DFT results

Task: estimate the r2SCAN+U result for Mn₂ScInO₆ (R3, #146).
Answer: isochoric specific heat at 298 K 0.530 J/(g K)

Q: What does r2SCAN give for SrIn2O4 (Pnma)?
A: The isochoric specific heat at 298 K is 0.378 J/(g K).

Q: What does r2SCAN give for Ta2O5 (Pbam)?
A: The isochoric specific heat at 298 K is 0.295 J/(g K).

Q: What does r2SCAN+rVV10 give for AgSH (silver hydrosulfide) (Aem2, #39)?
A: The isochoric specific heat at 298 K is 0.402 J/(g K).

Q: What does r2SCAN give for spinel ZnSc₂O₄?
A: The isochoric specific heat at 298 K is 0.614 J/(g K).

Q: What does r2SCAN+rVV10 give for ZrNBr (Pmmn)?
A: The isochoric specific heat at 298 K is 0.332 J/(g K).

Task: estimate the r2SCAN result for delafossite AgAlO2 (R-3m).
Answer: isochoric specific heat at 298 K 0.436 J/(g K)

Q: What does r2SCAN give for SnS₂ (tin disulfide) (Fd3̄m, #227)?
A: The isochoric specific heat at 298 K is 0.372 J/(g K).

Q: What does r2SCAN give for BaTaF₇ (P2₁/m, #11)?
A: The isochoric specific heat at 298 K is 0.415 J/(g K).

Q: What does r2SCAN+rVV10 give for NdBr₃ (neodymium bromide) (Cmcm, #63)?
A: The isochoric specific heat at 298 K is 0.253 J/(g K).

Task: estimate the r2SCAN result for Sr₃(BO₃)As (P6₃/mmc, #194).
Answer: isochoric specific heat at 298 K 0.395 J/(g K)

Task: estimate the r2SCAN result for Na4WO5 (P-1).
Answer: isochoric specific heat at 298 K 0.558 J/(g K)

Q: What does r2SCAN+rVV10 give for ordered Hg₀.₂₅Zn₀.₇₅Se (Pmn2₁, #31)?
A: The isochoric specific heat at 298 K is 0.267 J/(g K).

Task: estimate the r2SCAN+U result for La₂MnVO₆ (P2₁/c, #14).
Answer: isochoric specific heat at 298 K 0.429 J/(g K)

Task: estimate the r2SCAN+rVV10 result for CuIn₃P₂Te₂ (P4̄m2, #115).
Answer: isochoric specific heat at 298 K 0.258 J/(g K)

Task: estimate the r2SCAN+U result for ZnNiF₆ (R3̄, #148).
Answer: isochoric specific heat at 298 K 0.668 J/(g K)

Task: estimate the r2SCAN result for SrGeF (R3̄m, #166).
Answer: isochoric specific heat at 298 K 0.391 J/(g K)

Q: What does r2SCAN+rVV10 give for ThTe₂I₂ (C2/m, #12)?
A: The isochoric specific heat at 298 K is 0.165 J/(g K).

Task: estimate the r2SCAN result for TeO₂ (tellurium dioxide) (Ima2, #46).
Answer: isochoric specific heat at 298 K 0.371 J/(g K)

Q: What does r2SCAN give for Zn(OH)₂ (zinc hydroxide) (P2₁2₁2₁, #19)?
A: The isochoric specific heat at 298 K is 0.690 J/(g K).

Q: What does r2SCAN+rVV10 give for C4H6CdClN2O4P (P-1)?
A: The isochoric specific heat at 298 K is 0.695 J/(g K).

Q: What does r2SCAN give for AgCuMgF6 (P-31c)?
A: The isochoric specific heat at 298 K is 0.619 J/(g K).

Q: What does r2SCAN give for Gd2SiO5 (P21/c)?
A: The isochoric specific heat at 298 K is 0.347 J/(g K).

Task: estimate the r2SCAN+rVV10 result for Li₂CaBr₄ (C2/m, #12).
Answer: isochoric specific heat at 298 K 0.437 J/(g K)